1. NiCu2Zn2 [Cmmm]: r2SCAN meta-GGA heat of formation -0.06 eV/atom
2. CaMg3Zn3 [P6_3/m]: r2SCAN meta-GGA partial DOS of Ca 3d states at EF per eV and Ca atom 0.69, partial DOS of Zn 3d states at EF per eV and Zn atom 0.005